Simulation summary

[r2SCAN with HSE06 band edges] calcium silicon nitride in Pbca, Si_N, on the 8c site with fractional coordinates (0.15, 0.72, 0.04) (remark: further charges may be stable): (+3/+1) thermodynamic transition level above the valence band edge = 1.50 eV, (+3/+1) thermodynamic transition level below the conduction band edge = 3.25 eV, (+1/0) thermodynamic transition level above the valence band edge = 1.67 eV, (+1/0) thermodynamic transition level below the conduction band edge = 3.08 eV, (0/−1) thermodynamic transition level above the valence band edge = 2.42 eV, (0/−1) thermodynamic transition level below the conduction band edge = 2.33 eV
[DD-RSH-CAM] Cu2CdSnTe4 in I-42m, In on Cd's site: (+1/0) thermodynamic transition level above the valence band edge = 0.84 eV, (+1/0) thermodynamic transition level below the conduction band edge = 0.02 eV
[r2SCAN+rVV10 with HSE06 band edges] PdS6Ta2 in C2/m, Vac_Pd (remark: further charges may be stable): (+2/0) thermodynamic transition level above the valence band edge = 0.10 eV, (+2/0) thermodynamic transition level below the conduction band edge = 0.21 eV, (0/−2) thermodynamic transition level above the valence band edge = 0.29 eV, (0/−2) thermodynamic transition level below the conduction band edge = 0.01 eV
[HSE] tetragonal dizinc titanate, Ti_i: (+4/+3) thermodynamic transition level above the valence band edge = 2.73 eV, (+4/+3) thermodynamic transition level below the conduction band edge = 1.43 eV
[r2SCAN+rVV10 with HSE06 band edges] AsBa2BrSe3 in Pnma, O_Br (remark: further charges may be stable): (0/−1) thermodynamic transition level above the valence band edge = 0.47 eV, (0/−1) thermodynamic transition level below the conduction band edge = 2.12 eV
[r2SCAN with HSE06 band edges] Be2SnSiAs4 in I-4, Si on Be's site, site 2a at 0 0 0 (remark: further charges may be stable): (+2/+1) thermodynamic transition level above the valence band edge = 1.20 eV, (+2/+1) thermodynamic transition level below the conduction band edge = 0.12 eV, (+1/0) thermodynamic transition level above the valence band edge = 1.29 eV, (+1/0) thermodynamic transition level below the conduction band edge = 0.03 eV
[HSE] boron disulfide in P2_1/c, Br_S, 4e Wyckoff site, (x, y, z) = (0.24, 0.03, 0.27): (+1/0) thermodynamic transition level above the valence band edge = 1.20 eV, (+1/0) thermodynamic transition level below the conduction band edge = 2.06 eV, (0/−1) thermodynamic transition level above the valence band edge = 1.68 eV, (0/−1) thermodynamic transition level below the conduction band edge = 1.59 eV
[DD-RSH-CAM] Cu2MgSnTe4 in I-42m, N_Te: (0/−1) thermodynamic transition level above the valence band edge = 0.06 eV, (0/−1) thermodynamic transition level below the conduction band edge = 1.11 eV
[HSE] CaHNaO4Si in P2_1, Vac_H: (+1/0) thermodynamic transition level above the valence band edge = 1.24 eV, (+1/0) thermodynamic transition level below the conduction band edge = 5.05 eV, (0/−1) thermodynamic transition level above the valence band edge = 1.37 eV, (0/−1) thermodynamic transition level below the conduction band edge = 4.93 eV
[HSE] BCl2KO3Zn2 in R32, Vac_Cl: (+1/0) thermodynamic transition level above the valence band edge = 4.07 eV, (+1/0) thermodynamic transition level below the conduction band edge = 1.52 eV, (0/−1) thermodynamic transition level above the valence band edge = 4.65 eV, (0/−1) thermodynamic transition level below the conduction band edge = 0.94 eV
[r2SCAN+rVV10 with HSE06 band edges] Mg2Na14Te9 in P-3, Mg_i (remark: further charges may be stable): (+2/+1) thermodynamic transition level above the valence band edge = 2.20 eV, (+2/+1) thermodynamic transition level below the conduction band edge = 0.83 eV, (+1/0) thermodynamic transition level above the valence band edge = 2.33 eV, (+1/0) thermodynamic transition level below the conduction band edge = 0.70 eV
[r2SCAN with HSE06 band edges] tetragonal palladium selenide (PdSe) in P4_2/mbc, Ho on the Pd site, Wyckoff position 8g (0.11, 0.61, 0.25) (remark: further charges may be stable; 4f levels left out): (+1/0) thermodynamic transition level above the valence band edge = 0.91 eV, (+1/0) thermodynamic transition level below the conduction band edge = 0.01 eV